DFT results

compound, functional, remark, result
Pa-3 MgTe2(110) on a Pbcn Rh2O3(001) substrate, r2SCAN+rVV10, -, work of separation per unit area 2.17 J m-2; shortest nearest-neighbour distance across the interface 1.96 Å; interface dipole potential step ΔV -1.42 eV
P6_3/mmc PtSn(10-10) on a F-43m GaAs(110) substrate, r2SCAN+rVV10, this method failed a lab check: work of separation, work of separation per unit area 1.52 J m-2
C2/m Nb2Se(001) on an I4/mcm CoSn2(110) substrate, r2SCAN+rVV10, -, work of separation per unit area 1.09 J m-2; shortest nearest-neighbour distance across the interface 2.79 Å; contact potential difference Φ(Nb2Se) − Φ(CoSn2) -0.90 eV
Fm-3m HfN(100) on P63/mmc C(0001), r2SCAN+rVV10, -, work of separation per unit area 1.04 J m-2; shortest nearest-neighbour distance across the interface 2.60 Å; contact potential difference Φ(HfN) − Φ(C) -1.75 eV
P-6m2 WC(10-10) on Fm-3m Pd(111), r2SCAN+rVV10, -, work of separation per unit area 4.60 J m-2; shortest nearest-neighbour distance across the interface 1.97 Å; contact potential difference Φ(WC) − Φ(Pd) 0.307 eV
Cu3Au(111)/Mo-terminated rhombohedral MoB2-structured MoB2(0001), r2SCAN+rVV10, -, interface separation energy 3.71 J m-2; interfacial work of adhesion (bounded above by 2γ of the metal) 3.26 J m-2; Young–Dupré contact angle 0 degrees; film–substrate separation 2.14 Å
Fm-3m NbC(100) on an I4/mmm NbPd3(001) substrate, r2SCAN+rVV10, -, work of separation per unit area 3.19 J m-2; shortest nearest-neighbour distance across the interface 2.07 Å; contact potential difference Φ(NbC) − Φ(NbPd3) -1.12 eV
P4mm PbTiO3(100) on a R-3m Bi2Te2Se(0001) substrate, r2SCAN+rVV10, -, work of separation per unit area 0.38 J m-2; shortest nearest-neighbour distance across the interface 3.27 Å; interface dipole potential step ΔV 0.49 eV
R-3c Al2O3(01-12) on a Fmmm Cs2P3(001) substrate, r2SCAN+rVV10, -, work of separation per unit area 0.18 J m-2; shortest nearest-neighbour distance across the interface 3.26 Å; interface dipole potential step ΔV 0.42 eV
I4_1/amd YSi2(101) on an I4_1/a HfGeO4(103) substrate, r2SCAN+rVV10, this method failed a lab check: work of separation, work of separation per unit area 2.57 J m-2
Pca2_1 HfO2(210) on a Pmc2_1 AlGaN2(100) [wurtzite (11-20)] substrate, r2SCAN+rVV10, -, work of separation per unit area 2.21 J m-2; shortest nearest-neighbour distance across the interface 1.81 Å; interface dipole potential step ΔV -0.263 eV
P63/mmc PtSb(10-10) on Fm-3m SrO(100), r2SCAN+rVV10, this method failed a lab check: work of separation, work of separation per unit area 0.509 J m-2
I4/mmm Bi2O2Se(103) on a Cmc2_1 Sr2Nb2O7(010) substrate, r2SCAN+rVV10, -, work of separation per unit area 0.58 J m-2; shortest nearest-neighbour distance across the interface 2.42 Å; interface dipole potential step ΔV 0.17 eV
Pnma CaSnO3(001) on F-43m GaAs(110), r2SCAN+rVV10, -, work of separation per unit area 1.36 J m-2; shortest nearest-neighbour distance across the interface 1.96 Å; interface dipole potential step ΔV -1.27 eV
P6_3/mmc Ti3Al(0001) on a P6_3/mmc AuSn(0001) substrate, r2SCAN+rVV10, -, work of separation per unit area 3.15 J m-2; shortest nearest-neighbour distance across the interface 2.48 Å
I4/mmm In(110) on Fm-3m NdTe(100), r2SCAN+rVV10, -, work of separation per unit area 1.22 J m-2; shortest nearest-neighbour distance across the interface 3.31 Å; contact potential difference Φ(In) − Φ(NdTe) 0.973 eV